First-principles data

r2SCAN+DMFT at 600 K with a fixed double counting predicts that Ta2BC (Cmcm, no. 63) has a magnetic-ion character at the poorer band edge in DMFT, set to 0 if gapless or if a wide band determines the gap of 0.00 %.
r2SCAN+DMFT at 600 K with a fixed double counting predicts that BaCu3O4 (Cmmm) (double counting: fixed, bands: r2scan, kelvin: 600) has a magnetic-ion character at the poorer band edge in DMFT, set to 0 if gapless or if a wide band determines the gap of 0.00 %.